{"compound": "AuCoO2", "space_group": "P63/mmc", "method": "HSE06 hybrid DFT", "theoretical E_g (direct) [eV]": 2.32, "theoretical band gap with SOC [eV]": 1.28, "theoretical lowest direct bandgap including spin-orbit interaction [eV]": 2.15}
{"compound": "Ag2Mg6Zn", "space_group": "P-3m1", "method": "r2SCAN meta-GGA", "nearest-neighbour Mg–Zn distance [Å]": 2.73, "nearest-neighbour Mg–Ag distance [Å]": 2.81}
{"compound": "Hf4Se5Te5W", "space_group": "P3m1", "method": "vdW-DF", "remark": "doubtful: the average over energy may be far from the value at the Fermi level itself, and can even change the other way", "N(E) within ~0.4 eV of E_F [states/eV per atom]": 0.339}
{"compound": "F3In", "space_group": "R-3c", "system": "zirconium dopant on an indium site (ZrIn), Δμ at the growth limit of lowest defect ΔH_f", "method": "r²SCAN with HSE06 band edges", "remark": "further charges may be stable", "defect formation energy ΔH_D,q (q = +1, E_F = E_V) [eV]": -5.38}
{"compound": "N2SrTi", "space_group": "R-3m", "method": "DFT (PBEsol)", "lowest zone-center optical phonon frequency (negative if imaginary) [cm^-1]": -141.7}
{"compound": "Ba7CoV6O21Cl4", "space_group": "Cmcm", "method": "HSE06 hybrid DFT", "theoretical energy band gap [eV]": 3.9}
{"compound": "LiGdPo2", "space_group": "R-3m", "method": "r²SCAN+rVV10 shifted to the HSE06 gap", "refractive index n (λ → ∞)": 3.02, "electronic dielectric constant": 9.14, "index of refraction at 589 nm": 3.79, "double refraction at long wavelengths": 0.171, "birefringence at 589 nm": 0.465, "direct optical absorption onset E_onset at 1 μm⁻¹ [eV]": 1.73}
{"compound": "open-framework Si (Si24)", "system": "substitutional gallium (GaSi), Wyckoff position 8f (0, 0.43, 0.16)", "method": "r²SCAN with HSE06 band edges", "acceptor ionization energy (0/−) [eV]": 0.03, "charge-state transition level (0/−) under the CBM [eV]": 1.00, "experimental value": "Si (Fd-3m): defect level above the valence band 74.16 meV (for Ga, acceptor), defect level above the valence band 0.07 eV (for Ga, 298 K, acceptor)"}